{"compound": "CuLi3Cl4", "space_group": "No. 160", "method": "HLE16", "hole effective mass (harmonic mean over directions) [m0]": 2.593}
{"compound": "KTlS", "space_group": "P21/m", "method": "r²SCAN+rVV10", "electron DOS effective mass [m0]": 1.0, "N_c at 300 K [cm⁻³]": 2.5e+19, "spacing of the two lowest CBs [eV]": 0.89, "effective mass of holes [m0]": 1.0, "density-of-states mass m_d* for holes [m0]": 1.8, "effective DOS N_v (T = 300 K) [cm⁻³]": 6.3e+19}
{"compound": "Ga2Sr3O6", "space_group": "No. 139", "method": "DFT-r2SCAN", "clamped-ion dielectric permittivity ε(∞)": 3.80, "lattice contribution to the static dielectric constant": 11.5, "n": 1.95, "optical anisotropy Δn": 0.079, "normal-incidence reflectance below the band gap": 0.103, "electronic polarizability [Å³ per formula unit]": 17.2}
{"compound": "BaMo2H8", "space_group": "Cm", "method": "DFT-r2SCAN", "solar absorptivity of the opaque material [%]": 64, "luminous transmittance of a 10 nm thick film [%]": 55, "spectral extent of optical hyperbolicity [eV]": 0.00, "average interband ε₂ between 800 and 2500 nm": 10}
{"compound": "CuDy2KO4", "space_group": "No. 164", "method": "r²SCAN+U", "formation energy [eV per atom]": -2.9}
{"compound": "B1 CsI", "experiment": "CsI (CsCl structure, Pm-3m): pressure slope of the gap 180 meV/GPa (from exciton energy shift); CsI (cubic, Pm-3m): bulk modulus 13 GPa (polycrystal, 293 K)", "method": "r²SCAN+rVV10", "pressure derivative of the band gap [meV/GPa]": 206, "calculated change in band gap per unit volumetric strain [eV]": -2.30, "calculated a_V (lowest direct gap) [eV]": -2.30, "bulk modulus [GPa]": 11.2}
{"compound": "InCuYTbC", "space_group": "No. 47", "system": "superlattice period 3 + 3", "method": "SevenNet-0 (machine-learned potential)", "mean atomic volume [Å³ per atom]": 20}
{"compound": "wurtzite-stannite HgCu2GeS4", "space_group": "No. 31", "system": "Cr(Cu) center", "method": "r²SCAN with HSE06 band edges", "(1+/0) thermodynamic transition level above the valence band edge [eV]": 0.94, "(1+/0) thermodynamic transition level below the conduction band edge [eV]": 0.25}